Q: What does r2SCAN give for Ti₃Ta₃Sb₂ (#155)?
A: The EFG Vzz (Ti) is -2.92 ×10²¹ V/m², the EFG asymmetry parameter η at the Ti site is 0.01, the magnitude of the Ti quadrupole coupling constant is 17.4 MHz, the maximum titanium nuclear quadrupole resonance (NQR) frequency is 3.73 MHz, the EFG Vzz (Ta) is 5.80 ×10²¹ V/m² and the EFG asymmetry parameter η at the Ta site is 0.30.

Q: What does r2SCAN+rVV10 give for RbGa3S5 (P21/c)?
A: The EFG Vzz (Rb) is -2.60 ×10²¹ V/m², the EFG asymmetry parameter η at the Rb site is 0.75, the magnitude of the Rb quadrupole coupling constant is 8.38 MHz and the maximum rubidium nuclear quadrupole resonance (NQR) frequency is 4.56 MHz.

Task: estimate the r2SCAN result for In₅Te (#65).
Answer: EFG Vzz (Te) -10.3 ×10²¹ V/m² and EFG asymmetry parameter η at the Te site 0.85

Task: estimate the r2SCAN+rVV10 result for K₆PbBr₈ (#148).
Answer: EFG Vzz (K) -0.64 ×10²¹ V/m², EFG asymmetry parameter η at the K site 0.76, magnitude of the K quadrupole coupling constant 0.937 MHz, maximum potassium nuclear quadrupole resonance (NQR) frequency 0.511 MHz, EFG Vzz (Pb) 1.29 ×10²¹ V/m² and EFG asymmetry parameter η at the Pb site 0.00